Simulation summary

MnTaP (No. 189); r2SCAN meta-GGA; total magnetic moment: 0.7 μB/formula unit
CoFe3 (No. 71); N12; total magnetic moment: 9.22 μB/formula unit
CoZn (P4/mmm); r2SCAN meta-GGA; total magnetic moment: 0.00 μB/formula unit
Bi5LaS8 (No. 6); r2SCAN+rVV10; total magnetic moment: 0.00 μB/formula unit
ReWS4 (No. 187); r2SCAN meta-GGA (remark: another spin order may be lower); total magnetic moment: 0.96 μB/formula unit
Ir4ScKP4 (No. 123); r2SCAN meta-GGA; total magnetic moment: 0.00 μB/formula unit
hexagonal Gd2O3; PBEsol+SOC (remark: other calculations of this phase find no net moment); total magnetic moment: 13.91 μB/formula unit
Cu5AuI6 (C222); optB86b-vdW; total magnetic moment: 0.00 μB/formula unit
AgVTeO5 (P21/c); r2SCAN meta-GGA; total magnetic moment: 0.00 μB/formula unit
AgTe3 (No. 166); r2SCAN+rVV10; total magnetic moment: 0.00 μB/formula unit
PtBeS (No. 29); HSE06 hybrid DFT; total magnetic moment: 0.00 μB/formula unit
VZnCuO4 (No. 148); r2SCAN+U; total magnetic moment: 0.00 μB/formula unit
CsBiMgSe3 (Cmcm); r2SCAN+rVV10; total magnetic moment: 0.00 μB/formula unit
CoFe (No. 62); optB88-vdW (remark: another spin order may be lower); total magnetic moment: 3.96 μB/formula unit
RhCr (No. 51); r2SCAN meta-GGA; total magnetic moment: 0.00 μB/formula unit
NbVCl6 (Fm-3m); DFT (PBEsol) (remark: another spin order may be lower); total magnetic moment: 1.95 μB/formula unit
AlCo4Mn2As (No. 141); r2SCAN meta-GGA; total magnetic moment: 10.01 μB/formula unit
HgMnSe2 (No. 160); r2SCAN meta-GGA (remark: not the ground state); total magnetic moment: 5.00 μB/formula unit
CsAuI2Cl (I4/mmm); r2SCAN+rVV10; total magnetic moment: 0.00 μB/formula unit
KSbSe2 (No. 166); r2SCAN meta-GGA; total magnetic moment: 0.00 μB/formula unit
La3Si2 (No. 127); r2SCAN meta-GGA (remark: the magnetic order is undecided); total magnetic moment: 0.73 μB/formula unit
NiMnO2 (No. 123); DFT-LDA (remark: not the ground state); total magnetic moment: 5.35 μB/formula unit
In2Ni9La (No. 127); AM05; total magnetic moment: 0.01 μB/formula unit
MoSr2O5 (No. 14); r2SCAN meta-GGA; total magnetic moment: 0.00 μB/formula unit